Calculated properties

When BaMg5Pt2 (space group Immm) is calculated with r2SCAN, the volume of the unit cell is 377.3 Å³ and the number of formula units Z is 2.
We ran SevenNet-0+D3(BJ) (machine-learned potential) on Tl3Al2GaSe5Te (space group Cm) and found that its unit-cell volume (Z = 2) is 682.7 Å³ and its volume per atom is 28.45 Å³.
When TeAsCl (space group Cmc21) is calculated with PET-MAD-S 1.6+D3(BJ) (machine-learned potential), the volume of the conventional unit cell is 321.0 Å³ and the number of formula units Z is 4.
When Eu2MgH6 (space group P-3m1) is calculated with r2SCAN, the volume of the unit cell is 101.2 Å³ and the number of formula units Z is 1.
We ran PBEsol on Sr2GeF8 (space group C2/m) and found that its cell volume is 324.7 Å³, its number of atoms in the cell is 22 and its volume per atom is 14.76 Å³.
When Fe3Pt4In (space group Pmmm) is calculated with MACE-MPA-0 (machine-learned potential), the cell volume (Z = 1) is 121.1 Å³.
We ran rev-vdW-DF2 on InGa2S4 (space group Pm) and found that its cell volume is 286.8 Å³ and its number of atoms in the cell is 14.
When In3Ge (space group I4/mmm) is calculated with r2SCAN, the conventional cell volume (8 atoms) is 196.9 Å³.
We ran PBEsol on Zr3Zn2In (space group P4/mmm) and found that its volume of the conventional unit cell (Z = 1) is 113.4 Å³ and its volume per atom is 18.90 Å³.
We ran PBE on KNaMgTe2 (space group C2/m) and found that its cell volume V is 707.8 Å³ and its number of formula units Z is 4.
When TiMo2Si6 (space group C222) is calculated with r2SCAN, the volume of the conventional unit cell (Z = 2) is 243.1 Å³.
We ran r2SCAN on Sc4Ag2AuAl (space group R-3m) and found that its volume of the conventional unit cell (hexagonal axes, 24 atoms) is 472.9 Å³.